DFT results

| crystal | symmetry | method | result |
|---|---|---|---|
| Na$_{2}$S | P6$_{3}$/mmc | PBE | unit cell volume (Z = 2) 125.1 Å³; volume per atom 20.85 Å³ |
| Ca$_{4}$Ga$_{2}$As$_{2}$Te$_{3}$ | R$\bar{3}$m | r2SCAN+rVV10 | unit cell volume (hexagonal axes, 33 atoms) 905.2 Å³; volume per atom 27.43 Å³ |
| Ta$_{3}$Nb$_{3}$Ga$_{2}$N$_{2}$ | Cm | PBEsol | unit cell volume (20 atoms) 283.3 Å³ |
| holmium ruthenium boride HoRu3B2 | P6/mmm | PBE | unit cell volume 79.02 Å³; number of formula units Z 1 |
| PbZrF6 | Fm-3m | r2SCAN | unit cell volume (Z = 4) 715.2 Å³ |
| SrYPd$_{2}$Bi$_{3}$ | Pm | r2SCAN | unit cell volume 1907 Å³; number of formula units Z 10 |
| AgErS$_{2}$ | R$\bar{3}$m | SevenNet-0 (machine-learned potential) | unit cell volume (hexagonal axes) 256.4 Å³; number of atoms in the cell 12; volume per atom 21.37 Å³ |
| Li$_{7}$Ag$_{5}$Sb$_{4}$ | P$\bar{4}$3m | PBE | unit cell volume 299.5 Å³; number of formula units Z 1 |
| Ba$_{5}$Te$_{4}$S | R$\bar{3}$m | PBE | unit cell volume (hexagonal axes) 1251 Å³; number of formula units Z 3 |
| β-MgPd3 | Pm-3m | EAM (force field) | unit cell volume (4 atoms) 64.04 Å³ |
| HfNb5N6 | P-6m2 | r2SCAN | unit cell volume (Z = 1) 129.6 Å³ |
| Na$_{4}$W$_{5}$S$_{20}$ | P1 | r2SCAN+rVV10 | unit cell volume (29 atoms) 651.3 Å³ |
| Nb$_{2}$Hf$_{2}$S$_{7}$Te | Pm | r2SCAN+D3(BJ) | unit cell volume (12 atoms) 262.2 Å³; volume per atom 21.85 Å³ |
| Be$_{2}$PtS$_{3}$ | P$\bar{4}$m2 | r2SCAN | unit cell volume 760.3 Å³; number of atoms in the cell 48; volume per atom 15.84 Å³ |
| LiPbLaHf3O9 | P3m1 | PBE | unit cell volume 215.6 Å³; number of formula units Z 1; volume per atom 14.38 Å³ |
| ZrTe$_{2}$ | R$\bar{3}$m | r2SCAN+D3(BJ) | unit cell volume (hexagonal axes) 287.6 Å³; number of atoms in the cell 9; volume per atom 31.96 Å³ |
| Hf$_{2}$Pd$_{4}$ZnAl | P$\bar{3}$m1 | r2SCAN | unit cell volume 134.2 Å³; number of formula units Z 1 |
| In$_{2}$GaN$_{3}$ | Pm | GFN1-xTB (tight binding) | unit cell volume 187.7 Å³; number of formula units Z 2 |
| Ba$_{3}$CaTi$_{4}$O$_{12}$ | Im$\bar{3}$m | r2SCAN | unit cell volume 496.8 Å³; number of formula units Z 2 |
| SrCaPtAl | R3m | PBEsol | unit cell volume (hexagonal axes, 12 atoms) 366.8 Å³; volume per atom 30.56 Å³ |
| Ge$_{2}$SnN$_{4}$ | R3m | rVV10 | unit cell volume (hexagonal axes, 42 atoms) 497.2 Å³; volume per atom 11.84 Å³ |
| Si | Cmcm | GFN1-xTB (tight binding) | unit cell volume (8 atoms) 176.2 Å³ |
| MgGeBi$_{2}$ | I$\bar{4}$2d | PET-OMat-S (machine-learned potential) | unit cell volume (Z = 4) 575.0 Å³; volume per atom 35.94 Å³ |
| CrB-type ScGa | - | PET-MAD-S 1.6 (machine-learned potential) | unit cell volume 160.3 Å³; number of formula units Z 4; volume per atom 20.04 Å³ |